Ba2ScPaO6 [Fm-3m]; r2SCAN meta-GGA; total spin moment: 0.00 μB per formula unit
Zn2VLa [P4/mmm]; DFT (PBE) (remark: not the ground state); total spin moment: 2.03 μB/formula unit
NiAsP [Cc]; r2SCAN meta-GGA; net magnetic moment per formula unit: 0.00 μB
ZnIr2NaGe2 [P4/nmm]; r2SCAN+rVV10; net magnetic moment per formula unit: 0.00 μB
NiNaK2As2 [Ibam]; DFT (PBE); magnetic moment per formula unit: 0.00 μB
Sc2WC2 [C2/m]; r2SCAN meta-GGA; magnetic moment: 0.00 μB/formula unit
FeRbSe2 [C2/c]; r2SCAN+rVV10; total magnetic moment: 0.00 μB per formula unit
Zn4PdBa5 [P-1]; r2SCAN meta-GGA; net moment per formula unit: 0.00 μB
Pb2AsVO6 [P4/mmm]; HSE06 hybrid DFT (remark: another spin order may be lower); net magnetic moment: 1.56 μB per formula unit
filled skutterudite Ru4CeSb12; optB86b-vdW; magnetic moment: 0.00 μB/formula unit
Nd3PS2 [Immm]; r2SCAN meta-GGA (remark: 4f moments left out); total spin moment per formula unit: 0.00 μB
Zr4YN6 [C2/m]; r2SCAN+rVV10; magnetic moment per formula unit: 0.00 μB
V2Er [P6/mmm]; PBEsol+SOC (remark: another spin order may be lower); net magnetic moment: 2.42 μB per formula unit
InAl2Co4Mn [Pmmm]; PBEsol+SOC (remark: another spin order may be lower); net moment: 4.69 μB per formula unit
Fe3ScO6 [R3]; DFT (PBE); net magnetic moment: 5.0 μB per formula unit
Ga5As3S3 [Cm]; r2SCAN+rVV10; total magnetic moment: 0.00 μB per formula unit